First-principles data

HSE06 gives cubic YNbAl4 intermetallic in No. 216 a lowest zone-center optical phonon frequency (negative if imaginary) of 136.7 cm^-1. PET-OMAD-S (machine-learned potential) gives trigonal Mg2LuAs2 (magnesium lutetium arsenide) in No. 164 a lowest zone-center optical phonon frequency (negative if imaginary) of 99.92 cm^-1. PET-OMat-S (machine-learned potential) predicts that tetragonal Re3Si4 (rhenium silicide) in No. 139 has a lowest zone-center optical phonon frequency (negative if imaginary) of 53.41 cm^-1. LDA gives KPbSb in P4/nmm a lowest zone-center optical phonon frequency (negative if imaginary) of 38.65 cm^-1. PBEsol predicts that trigonal LiScSTe in No. 156 has a lowest zone-center optical phonon frequency (negative if imaginary) of 111.4 cm^-1. EAM (force field) gives cubic PdCu7 intermetallic in No. 225 a lowest zone-center optical phonon frequency (negative if imaginary) of 76.99 cm^-1. vdW-DF-cx gives AgBr3 in R-3m (remark: doubtful: it relaxed to a cell whose proportions differ from the given one's by over 8%) a lowest zone-center optical phonon frequency (negative if imaginary) of 53.86 cm^-1. vdW-DF-C09 predicts that cubic RuAl2 intermetallic in No. 225 has a lowest zone-center optical phonon frequency (negative if imaginary) of 263.9 cm^-1.